{"compound": "tetragonal Ir₄Rh₅Ni", "space_group": "P4/mmm", "method": "LDA", "DOS near EF (about ±0.2 eV) [states/eV per atom]": 1.261}
{"compound": "orthorhombic neodymium(III) sulfide", "method": "HSE06 with spin-orbit coupling where it matters, averaged at 300 K, over all directions", "remark": "without spin-orbit coupling", "HSE06 mean hole effective mass mh* [m_0]": 0.77}